Simulation summary

Crystal, Space group, Case, Theory, Remark, Formation energy [eV/atom], experiment
Th(CN2)2, I4/mcm, -, r2SCAN+rVV10, -, -0.79, -
NiRhAl2, P4/mmm, -, r²SCAN, -, -0.87, -
ordered YSb0.5As0.5, P6_3/mmc, -, r2SCAN+rVV10, -, -1.57, -
Na4HCl3, Pm-3m, -, PET-OMAD-S (machine-learned potential), -, -1.39, -
MnBe2C2, P-3m1, -, r2SCAN+rVV10, -, -0.06, -
La2Ni2Zn, C2/c, -, r²SCAN, -, -0.32, -
Na3LuTiO5, C2, -, HSE, -, -2.64, -
Hf2NbHS6, P6_3/mmc, -, r2SCAN+D4, -, -1.44, -
FeSbO4, P-421m, -, HSE, -, -1.55, -
ZrSiTe, P4/nmm, -, r2SCAN+rVV10, -, -0.92, -
CeMg4As4, C2/m, -, GGA-PBE, -, -0.71, -
YHfTaO6, P2_1/c, -, HSE, -, -3.45, -
YScS3, R3c, -, r2SCAN+rVV10, -, -2.28, -
Ca3MgCd4Zn2, P4/mbm, -, GGA-PBEsol, -, -0.29, -
Ba4N2HCl, R-3m, -, r2SCAN+rVV10, -, -1.19, -
Mn2Os, Cmcm, -, r²SCAN, -, -0.07, -
Ca5Sb3H, P6_3/mcm, no spin, HSE, -, -1.08, -
Rb2MnCl5, P4/mmm, -, r2SCAN+U, -, -1.81, -
LaRuH4, Cmcm, -, r2SCAN+rVV10, -, -0.55, -
ScBC, P6_3/mmc, -, r²SCAN, -, -0.66, -
CuAl2-type Ta2Ni, I4/mcm, -, GGA-PBE, doubtful: it includes the strain energy of another functional's geometry, -0.22, -
Ag2HgGeSe4, Pmn2_1, -, r2SCAN+rVV10, -, -0.23, -
AlB2, P6/mmm, -, AM05, -, -0.07, "formation enthalpy = -67 kJ/mol, or -0.231 eV/atom (hexagonal)"
KNa2Ni3O6, C2/m, -, r2SCAN+U, -, -1.28, -